Computed values

r2SCAN+rVV10 run on C₈H₆N₂O₅W (P-1, #2) finished: E_form = -0.41 eV atom⁻¹